Calculated properties

HSE06 predicts that interstitial Cu next to substitutional Al on the Hf site in monoclinic HfO2 [P2_1/c, monoclinic] has a binding energy (positive if they attract) (Al_Hf(0) + Cu_i(+3) → Al_Hf–Cu_i(+3)) of 1.25 eV, a binding energy (positive if they attract) (Al_Hf(0) + Cu_i(+2) → Al_Hf–Cu_i(+2)) of 1.63 eV, a binding energy (positive if they attract) (Al_Hf(-1) + Cu_i(+2) → Al_Hf–Cu_i(+1)) of 1.56 eV, a binding energy (positive if they attract) (Al_Hf(-1) + Cu_i(+1) → Al_Hf–Cu_i(0)) of 1.14 eV and a binding energy (positive if they attract) (Al_Hf(-1) + Cu_i(-1) → Al_Hf–Cu_i(-2)) of 0.32 eV.

r2SCAN gives an O interstitial next to substitutional Ga on the In site in c-In2O3 a binding energy (positive if they attract) (Ga_In(0) + O_i(+2) → Ga_In–O_i(+2)) of 0.56 eV, a binding energy (positive if they attract) (Ga_In(0) + O_i(+1) → Ga_In–O_i(+1)) of 0.53 eV and a binding energy (positive if they attract) (Ga_In(0) + O_i(0) → Ga_In–O_i(0)) of 0.44 eV.

HSE06 predicts that a vacancy of As next to interstitial H in cubic BAs [F-43m] (remark: v_As–H_i can rearrange into a lower defect; v_As(+1) can rearrange into a lower defect) has a binding energy (positive if they attract) (Fermi level at the valence band's top) of 2.80 eV.

HSE06 predicts that interstitial H next to substitutional Al on the Si site in beta-Si3N4 has a binding energy (positive if they attract) (Al_Si(-1) + H_i(+1) → Al_Si–H_i(0)) of 0.94 eV and a binding energy (positive if they attract) (Al_Si(-1) + H_i(-1) → Al_Si–H_i(-2)) of -0.44 eV.

r2SCAN predicts that interstitial H next to substitutional Cl on the Se site in zinc blende ZnSe has a binding energy (positive if they attract) (Cl_Se(+1) + H_i(-1) → Cl_Se–H_i(0)) of 1.05 eV.

r2SCAN predicts that interstitial F next to a Si vacancy in zinc blende SiGe (ordered arrangement of the alloy atoms) (remark: v_Si–F_i(+1) can rearrange into a lower defect; F_i(+1) can rearrange into a lower defect; F_i can rearrange into a lower defect) has a binding energy (positive if they attract) (v_Si(0) + F_i(+1) → v_Si–F_i(+1)) of 1.62 eV.

PBE0 predicts that a N vacancy next to substitutional C on the N site in wurtzite AlN [P6_3mc, hexagonal] has a binding energy (positive if they attract) (C_N(0) + v_N(+3) → C_N–v_N(+3)) of 0.39 eV, a binding energy (positive if they attract) (C_N(0) + v_N(+2) → C_N–v_N(+2)) of 1.08 eV, a binding energy (positive if they attract) (C_N(0) + v_N(+1) → C_N–v_N(+1)) of 0.58 eV, a binding energy (positive if they attract) (C_N(-1) + v_N(+1) → C_N–v_N(0)) of 0.77 eV, a binding energy (positive if they attract) (C_N(-1) + v_N(0) → C_N–v_N(-1)) of 0.33 eV and a binding energy (positive if they attract) (C_N(-1) + v_N(-1) → C_N–v_N(-2)) of -0.07 eV.

r2SCAN predicts that substitutional Ta on the Zr site next to substitutional Ca on the Zr site in monoclinic ZrO2 [P2_1/c, monoclinic] has a binding energy (positive if they attract) (Ca_Zr(-2) + Ta_Zr(+1) → Ca_Zr–Ta_Zr(-1)) of 0.50 eV and a binding energy (positive if they attract) (Ca_Zr(-2) + Ta_Zr(0) → Ca_Zr–Ta_Zr(-2)) of 0.16 eV.

HSE06 predicts that interstitial H next to substitutional Be on the Al site in zinc blende AlAs [F-43m, cubic] (remark: Be_Al–H_i(-2) is lower with its parts further apart) has a binding energy (positive if they attract) (Fermi level at the conduction band's bottom) of -0.39 eV.

r2SCAN predicts that substitutional Mg on the Al site next to substitutional Ga on the Al site in corundum (Al2O3) has a binding energy (positive if they attract) (Ga_Al(0) + Mg_Al(0) → Ga_Al–Mg_Al(0)) of 0.01 eV and a binding energy (positive if they attract) (Ga_Al(0) + Mg_Al(-1) → Ga_Al–Mg_Al(-1)) of 0.01 eV.

HSE06 predicts that substitutional Y on the La site next to substitutional Y on the La site in A-type La2O3 (remark: a level of Y_La(-1) may be missing) has a binding energy (positive if they attract) (Fermi level at the conduction band's bottom) of -0.21 eV.

HSE06 predicts that a C interstitial next to substitutional Be in diamond (C) has a binding energy (positive if they attract) (Fermi level at the conduction band's bottom) of -0.26 eV.

PBE0 gives Na on Mg's site next to Ti on Mg's site in MgO [Fm-3m] a binding energy (positive if they attract) (Na_Mg(-1) + Ti_Mg(+2) → Na_Mg–Ti_Mg(+1)) of 0.95 eV, a binding energy (positive if they attract) (Na_Mg(-1) + Ti_Mg(+1) → Na_Mg–Ti_Mg(0)) of 0.52 eV and a binding energy (positive if they attract) (Na_Mg(-1) + Ti_Mg(0) → Na_Mg–Ti_Mg(-1)) of 0.09 eV.

HSE06 gives substitutional Zn on the Sn site next to substitutional Zn on the Sn site in rutile SnO2 [P4_2/mnm, tetragonal] a binding energy (positive if they attract) (Zn_Sn(-2) + Zn_Sn(-1) → Zn_Sn–Zn_Sn(-3)) of -0.02 eV.

r2SCAN predicts that Ta on W's site next to a vacancy of W in 2H-WSe2 [P63/mmc] (remark: Ta_W–v_W(-3) may not be converged) has a binding energy (positive if they attract) (Ta_W(-1) + v_W(-2) → Ta_W–v_W(-3)) of -0.42 eV.

HSE06 gives Be on Ga's site next to Be on Ga's site in beta-Ga2O3 [C2/m] (remark: the host may rearrange around Be_Ga–Be_Ga(+1)) a binding energy (positive if they attract) (Be_Ga(0) + Be_Ga(+1) → Be_Ga–Be_Ga(+1)) of 0.41 eV.

HSE06 predicts that substitutional N on the C site next to substitutional N on the C site in 4H-SiC [P6_3mc, hexagonal] has a binding energy (positive if they attract) (Fermi level at the valence band's top) of -0.48 eV, a binding energy (positive if they attract) (Fermi level at mid-gap) of -0.48 eV, a binding energy (positive if they attract) (Fermi level at the conduction band's bottom) of 0.15 eV and a binding energy (positive if they attract) (between neutral defects) of 0.15 eV.

PBE0 predicts that C on Si's site next to N on O's site in alpha-quartz SiO2 [P3221] (remark: the host may rearrange around C_Si–N_O(+1)) has a binding energy (positive if they attract) (C_Si(0) + N_O(+1) → C_Si–N_O(+1)) of 1.68 eV.

HSE06 predicts that substitutional Si on the Hf site next to substitutional Si on the Hf site in HfZrO4 [Pc, monoclinic] (ordered arrangement of the alloy atoms) has a binding energy (positive if they attract) (Si_Hf(0) + Si_Hf(+1) → Si_Hf–Si_Hf(+1)) of 1.04 eV and a binding energy (positive if they attract) (Si_Hf(0) + Si_Hf(0) → Si_Hf–Si_Hf(0)) of 0.84 eV.

HSE06 gives substitutional Sb next to substitutional Ga in c-Si a binding energy (positive if they attract) (Fermi level at the valence band's top) of 0.64 eV, a binding energy (positive if they attract) (Fermi level at mid-gap) of 0.64 eV, a binding energy (positive if they attract) (Fermi level at the conduction band's bottom) of 0.64 eV and a binding energy (positive if they attract) (between neutral defects) of 1.78 eV.

HSE06 predicts that interstitial H next to interstitial O in diamond-cubic Ge [Fd-3m] has a binding energy (positive if they attract) (Fermi level at the valence band's top) of 1.04 eV, a binding energy (positive if they attract) (Fermi level at mid-gap) of 1.04 eV, a binding energy (positive if they attract) (Fermi level at the conduction band's bottom) of 0.44 eV and a binding energy (positive if they attract) (between neutral defects) of 0.96 eV.

HSE06 gives a Mo vacancy next to substitutional O on the S site in 2H-MoS2 (remark: v_Mo(-3) may not be converged) a binding energy (positive if they attract) (Fermi level at the conduction band's bottom) of 0.52 eV.

HSE06 predicts that substitutional Ca on the Ga site next to substitutional Ca on the Ga site in wurtzite GaN [P6_3mc, hexagonal] has a binding energy (positive if they attract) (Ca_Ga(-1) + Ca_Ga(0) → Ca_Ga–Ca_Ga(-1)) of 0.19 eV and a binding energy (positive if they attract) (Ca_Ga(-1) + Ca_Ga(-1) → Ca_Ga–Ca_Ga(-2)) of -0.57 eV.

r2SCAN gives a Zn vacancy next to substitutional Al on the Zn site in InGaZnO4 [P2/m, monoclinic] (ordered arrangement of the alloy atoms) (remark: the host may rearrange around Al_Zn–v_Zn(+2); a lower state of Al_Zn–v_Zn(+2) may be missing; the host may rearrange around v_Zn(+1); a lower state of v_Zn(+1) may be missing) a binding energy (positive if they attract) (Al_Zn(+1) + v_Zn(+1) → Al_Zn–v_Zn(+2)) of 0.12 eV.